Computed values

According to r2SCAN+rVV10, ML MoTe2 in contact with TaSe2 has an unrelaxed W_sep of 0.342 J/m2, a sheet-to-surface distance of 3.46 Å, a work function Φ of the contact of 5.620 eV and a shift of the vacuum level caused by the 2D overlayer of -0.558 eV.
At the r2SCAN+rVV10 level, ML SnS2 in contact with Tl (10-10) shows an unrelaxed W_sep of 0.544 J/m2, a sheet-to-surface distance of 2.67 Å, a work function Φ of the contact of 3.69 eV and a shift of the vacuum level caused by the 2D overlayer of 1.42 eV.
According to r2SCAN+rVV10, ML HfS2 in contact with In (001) has an unrelaxed W_sep of 0.474 J/m2, a sheet-to-surface distance of 3.00 Å, a work function Φ of the contact of 4.06 eV and a shift of the vacuum level caused by the 2D overlayer of 1.03 eV.
According to r2SCAN+rVV10, monolayer α-In2Se3 (tetrahedral In down) on As(0001) has an unrelaxed W_sep of 0.231 J/m2, a sheet-to-surface distance of 3.369 Å, a work function Φ of the contact of 4.713 eV and a shift of the vacuum level caused by the 2D overlayer of 1.334 eV.
According to r2SCAN+rVV10, monolayer GeS on TiTe2 has an unrelaxed W_sep of 0.312 J/m2, a sheet-to-surface distance of 3.32 Å, a work function Φ of the contact of 5.02 eV and a shift of the vacuum level caused by the 2D overlayer of -0.0483 eV.
At the r2SCAN+rVV10 level, monolayer MoTe2 on Al(111) shows an unrelaxed W_sep of 0.424 J/m2, a sheet-to-surface distance of 3.264 Å and a work function Φ of the contact of 4.036 eV.
At the r2SCAN+rVV10 level, monolayer GeS on Zn(0001) shows an unrelaxed W_sep of 0.525 J/m2, a sheet-to-surface distance of 2.884 Å, a work function Φ of the contact of 4.356 eV and a shift of the vacuum level caused by the 2D overlayer of -0.146 eV.
According to r2SCAN+rVV10, monolayer WS2 on 1T-TaSe2 has an unrelaxed W_sep of 0.297 J/m2, a sheet-to-surface distance of 3.363 Å and a work function Φ of the contact of 4.829 eV.
According to r2SCAN+rVV10, ML WS2 in contact with Cu (110) has an unrelaxed W_sep of 0.946 J/m2, a sheet-to-surface distance of 2.221 Å and a work function Φ of the contact of 4.485 eV.
According to r2SCAN+rVV10, ML SnO in contact with PdTe2 has an unrelaxed W_sep of 0.262 J/m2, a sheet-to-surface distance of 3.348 Å, a work function Φ of the contact of 4.813 eV and a shift of the vacuum level caused by the 2D overlayer of -0.488 eV.
At the r2SCAN+rVV10 level, ML h-BN in contact with Bi (01-12) shows an unrelaxed W_sep of 0.275 J/m2, a sheet-to-surface distance of 3.675 Å, a work function Φ of the contact of 4.185 eV and a shift of the vacuum level caused by the 2D overlayer of -0.315 eV.
According to r2SCAN+rVV10, monolayer MoSSe (S side down) on Mo(111) has an unrelaxed W_sep of 2.345 J/m2, a sheet-to-surface distance of 1.783 Å, a work function Φ of the contact of 4.029 eV and a shift of the vacuum level caused by the 2D overlayer of 0.268 eV.
At the r2SCAN+rVV10 level, ML h-BN in contact with Pt (111) shows an unrelaxed W_sep of 0.496 J/m2, a sheet-to-surface distance of 3.27 Å, a work function Φ of the contact of 5.823 eV and a shift of the vacuum level caused by the 2D overlayer of -0.837 eV.
According to r2SCAN+rVV10, ML MoS2 in contact with graphite has an unrelaxed W_sep of 0.337 J/m2, a sheet-to-surface distance of 3.392 Å, a work function Φ of the contact of 4.316 eV and a shift of the vacuum level caused by the 2D overlayer of 0.271 eV.
At the r2SCAN+rVV10 level, ML phosphorene in contact with As (01-12) shows an unrelaxed W_sep of 0.390 J/m2, a sheet-to-surface distance of 3.34 Å, a work function Φ of the contact of 4.59 eV and a shift of the vacuum level caused by the 2D overlayer of -0.0151 eV.
According to r2SCAN+rVV10, ML PtTe2 in contact with Ru (11-20) (remark: the sheet didn't stay whole) has an unrelaxed W_sep of 3.206 J/m2, a sheet-to-surface distance of 1.934 Å, a work function Φ of the contact of 4.466 eV and a shift of the vacuum level caused by the 2D overlayer of 0.317 eV.
According to r2SCAN+rVV10, ML BiOI in contact with TiTe2 has an unrelaxed W_sep of 0.219 J/m2, a sheet-to-surface distance of 3.72 Å, a work function Φ of the contact of 5.07 eV and a shift of the vacuum level caused by the 2D overlayer of -0.0993 eV.
At the r2SCAN+rVV10 level, ML MoSSe (S side down) in contact with PdBi2 shows an unrelaxed W_sep of 0.383 J/m2, a sheet-to-surface distance of 3.346 Å, a work function Φ of the contact of 3.811 eV and a shift of the vacuum level caused by the 2D overlayer of 0.091 eV.
At the r2SCAN+rVV10 level, ML PbI2 in contact with NiSi2 (110) shows an unrelaxed W_sep of 0.293 J/m2, a sheet-to-surface distance of 3.263 Å, a work function Φ of the contact of 4.881 eV and a shift of the vacuum level caused by the 2D overlayer of -0.439 eV.
According to r2SCAN+rVV10, monolayer PtSe2 on Ru(0001) has an unrelaxed W_sep of 1.873 J/m2, a sheet-to-surface distance of 2.289 Å, a work function Φ of the contact of 5.136 eV and a shift of the vacuum level caused by the 2D overlayer of -0.077 eV.
According to r2SCAN+rVV10, monolayer SnS on TiSe2 has an unrelaxed W_sep of 0.341 J/m2, a sheet-to-surface distance of 3.169 Å, a work function Φ of the contact of 5.512 eV and a shift of the vacuum level caused by the 2D overlayer of -0.614 eV.
At the r2SCAN+rVV10 level, ML SnS in contact with Ir (111) (remark: the sheet didn't stay whole) shows an unrelaxed W_sep of 2.028 J/m2, a sheet-to-surface distance of 2.352 Å, a work function Φ of the contact of 5.615 eV and a shift of the vacuum level caused by the 2D overlayer of -1.527 eV.
At the r2SCAN+rVV10 level, ML PtS2 in contact with Td-WTe2 shows an unrelaxed W_sep of 0.308 J/m2, a sheet-to-surface distance of 3.111 Å, a work function Φ of the contact of 4.686 eV and a shift of the vacuum level caused by the 2D overlayer of 0.236 eV.
At the r2SCAN+rVV10 level, monolayer MoSSe (Se side down) on Pd(110) shows an unrelaxed W_sep of 1.50 J/m2, a sheet-to-surface distance of 2.29 Å and a work function Φ of the contact of 4.82 eV.